Calculated properties

According to r2SCAN+U+rVV10, TlIn2TiBr6 (#2) has a valence-band effective DOS at room temperature of 4e+19 cm^-3, a spacing between the uppermost valence band and the next one of like spin of 0.76 eV and a magnitude of the VBM offset between spin channels of 0.74 eV.